DFT results

We ran Boltzmann equation in r2SCAN+rVV10 on ZnSe2 (P-42_1m, #113) (temperature: 300) (remark: relaxed again to a c axis 7% shorter than its try's) and found that its r2SCAN direction-averaged lattice thermal conductivity κ_L at 300 K is 3.74 W m-1 K-1, its lowest directional κ_L at 300 K (r2SCAN, phonon BTE) is 1.53 W m-1 K-1, its ratio of largest to smallest principal lattice thermal conductivity at 300 K from the phonon Boltzmann equation at the r²SCAN level is 3.17, its ⟨Γ/ω⟩ (phonon BTE, r2SCAN, 300 K) is 1.11 % and its fraction of the phonon thermal conductivity carried by interband tunneling at 300 K (r2SCAN BTE) is 1.59 %.
We ran Boltzmann equation in r2SCAN on Cs4BaSr3Sb3AsO12 (R3, #146) (temperature: 300) and found that its r2SCAN direction-averaged lattice thermal conductivity κ_L at 300 K is 0.38 W m-1 K-1, its lowest directional κ_L at 300 K (r2SCAN, phonon BTE) is 0.36 W m-1 K-1, its ratio of largest to smallest principal lattice thermal conductivity at 300 K from the phonon Boltzmann equation at the r²SCAN level is 1.09, its ⟨Γ/ω⟩ (phonon BTE, r2SCAN, 300 K) is 7.27 % and its fraction of the phonon thermal conductivity carried by interband tunneling at 300 K (r2SCAN BTE) is 56.54 %.